According to r2SCAN, LiNi16Ge15 [Pm] has a V/N of 13.2 Å^3/atom.
At the r2SCAN level, Ba3PdZn [P2_1/m, no. 11] shows a main component Vzz of the EFG tensor at Pd of 6.49 ×10²¹ V/m², an asymmetry parameter of the electric field gradient at Pd of 0.84, an absolute value of the nuclear quadrupole coupling constant of palladium of 104 MHz, a highest ν_NQR(Pd) of 28.1 MHz, a main component Vzz of the EFG tensor at Zn of -3.63 ×10²¹ V/m² and an asymmetry parameter of the electric field gradient at Zn of 0.51.
At the r2SCAN level, Ba3Ca [Fm-3m, no. 225] shows a V/N of 59.0 Å^3/atom.
At the a dielectric-dependent hybrid with spin–orbit coupling level, β-AlGaO3/β-Ga2O3, pseudomorphic on β-Al0.5Ga1.5O3(−201) shows a conduction band step from β-AlGaO3 to β-Ga2O3 of -0.866 eV, a calculated band gap Eg of β-AlGaO3 of 6.225 eV and a calculated band gap Eg of β-Ga2O3 of 5.163 eV.
According to r2SCAN+rVV10, Y4GeTe4 [C2/m, no. 12] has an rms vibrational amplitude of Te in the a direction at 298 K of 0.093 angstrom, a √⟨u_b²⟩ of Te at 298 K of 0.093 angstrom and an rms vibrational amplitude of tellurium in the c direction at 298 K of 0.093 angstrom.
According to r2SCAN+U, NiRuSbO6 [P-31c] (at 600 K) has a frequency at which the normalised accumulated lattice thermal conductivity for 100 nm crystallites reaches 50% of 92 cm^-1 and a frequency at which the normalised accumulated lattice thermal conductivity for 100 nm crystallites reaches 90% of 260 cm^-1.
According to r2SCAN, Pt2SeS [P-4m2, no. 115] (at a temperature of 600 K) has a 50% quantile of the κL-weighted phonon frequency distribution of 49 cm^-1 and a 90% quantile of the κL-weighted phonon frequency distribution of 101 cm^-1.
According to HSE06, Rb2GeB4O9 [P2_1, no. 4] has a calculated bandgap of 6.03 eV.